Simulation summary

Formula; Symmetry; Method; Remark; B/G; Longitudinal acoustic velocity [km s⁻¹]; Transverse speed of sound [km s⁻¹]; vm [km s⁻¹]; Debye characteristic temperature [K]; Minimum lattice contribution to the thermal conductivity [W m-1 K-1]
stannite Cu2CdGeTe4; -; r2SCAN+rVV10; -; 2.41; 3.73; 1.93; 2.16; 211; 0.46
Zr-Pt-Al compound Zr6Pt16Al7; Fm-3m; r2SCAN; metallic, and in good metals electrons carry most of the heat; 2.56; 4.73; 2.40; 2.69; 316; 0.83
DyNiSb (dysprosium nickel antimonide); F-43m; r2SCAN; -; 1.59; 4.52; 2.64; 2.93; 317; 0.72
K2Fe2(SO4)3; P212121; r2SCAN+U; -; 2.04; 5.11; 2.78; 3.10; 391; 1.1